compound  symmetry  theory  remark  total magnetic moment [μB per formula unit]
intermetallic UAgGa  P6$_{3}$/mmc, No. 194  PBEsol+SOC  another spin order may be lower  2.47